DFT results

## C10H6Cl2N2O4 in P-1
rVV10 results
cell volume: 276.7 Å³
number of formula units Z: 1

## Ca3MgAu6Ge4 in Imm2
r²SCAN results
unit-cell volume: 560.0 Å³
number of formula units Z: 2

## Na$_3$ZrF$_8$ in Cmcm
r²SCAN results
volume of the unit cell (Z = 4): 740.6 Å³

## In10Ga4Se21 in P31c
r2SCAN+rVV10 results
unit cell volume (70 atoms): 1907 Å³

## Sc$_3$Ir$_2$Cu in P2/m
SevenNet-0 (machine-learned potential) results
unit-cell volume (6 atoms): 103.2 Å³

## Sr$_5$PbS$_6$ in P-31m
r²SCAN results
volume of the conventional unit cell (12 atoms): 333.6 Å³
volume per atom: 27.80 Å³

## B2 CoAl in Pm-3m
vdW-DF results
unit cell volume: 24.15 Å³
number of formula units Z: 1

## RuNi$_3$Al$_4$ in P4/mmm
HISS results
cell volume V (8 atoms): 96.20 Å³

## ScTiCo$_2$ in P4/mmm
GGA-PBEsol results
cell volume V (4 atoms): 54.56 Å³

## ZrSnS$_2$Se$_2$ in Pm
PBE+D3(BJ) results
volume of the conventional unit cell: 143.5 Å³
number of atoms in the cell: 6

## TiPdSi$_2$ in Pmn2$_1$
PET-OMAD-S (machine-learned potential) results
cell volume (8 atoms): 112.6 Å³

## SiC in P6$_3$/mmc
GGA-PBE results
unit cell volume: 33.92 Å³
number of formula units Z: 2

## TaTiN in P4/nmm
OFR2 results
unit cell volume: 75.07 Å³
number of atoms in the cell: 6

## PdZr$_{15}$O$_{32}$ in P1
r²SCAN results
cell volume V (Z = 1): 549.6 Å³
volume per atom: 11.45 Å³

## CoNi$_2$Ge$_6$ in P-3m1
SevenNet-0 (machine-learned potential) results
unit cell volume: 140.3 Å³
number of atoms in the cell: 9

## Ca$_3$YO$_4$ in Pm-3m
r²SCAN results
conventional cell volume: 109.3 Å³
number of atoms in the cell: 8
volume per atom: 13.66 Å³

## YTiZr in P3m1
SevenNet-l3i5 (machine-learned potential) results
unit cell volume (Z = 1): 73.34 Å³

## K$_3$NaSn$_3$Se$_8$ in P4/nbm
HSE results
unit cell volume (30 atoms): 948.3 Å³

## CuHg$_2$GaS$_4$ in I-4
HSE results
cell volume (16 atoms): 354.6 Å³

## Sr$_2$NbO$_4$ in I4/mmm
HSEsol results
unit-cell volume (14 atoms): 198.2 Å³

## Hf$_2$Ga in I4/mcm
SevenNet-l3i5 (machine-learned potential) results
conventional cell volume (12 atoms): 238.5 Å³

## V2Se3 in P-31c
PET-OMat-S (machine-learned potential) results
unit cell volume (20 atoms): 382.7 Å³
volume per atom: 19.14 Å³

## Ba2Mg5Ga3 in Ibam
r²SCAN results
cell volume (Z = 4): 1095 Å³

## Ba$_3$SrZn$_2$W$_2$O$_{12}$ in R3m
r²SCAN results
conventional cell volume (hexagonal axes): 792.0 Å³
number of formula units Z: 3

## ScInN$_2$ in R-3m
GGA-PBEsol results
volume of the unit cell (hexagonal axes): 141.8 Å³
number of formula units Z: 3
volume per atom: 11.82 Å³

## InAl2BSb4 in R3m
MACE-MPA-0 (machine-learned potential) results
volume of the unit cell (hexagonal axes): 684.7 Å³
number of formula units Z: 3

## MgCN2 in I-42d
GGA-PBE results
unit cell volume: 461.1 Å³
number of formula units Z: 8

## La$_4$InSnPb$_4$ in P4/m
GGA-PBE results
unit cell volume (Z = 1): 325.0 Å³
volume per atom: 32.50 Å³

## CdGeP$_2$ in Amm2
PET-OMAD-S (machine-learned potential) results
volume of the conventional unit cell (32 atoms): 724.4 Å³
volume per atom: 22.64 Å³

## zinc-blende InP in F-43m
GGA-PBE results
unit cell volume: 212.2 Å³
number of formula units Z: 4

## Pd2AuIn in P4/mmm
r²SCAN results
volume of the unit cell: 66.44 Å³
number of atoms in the cell: 4

## Ta3TiV2C6 in P4mm
r²SCAN results
cell volume: 123.9 Å³
number of formula units Z: 1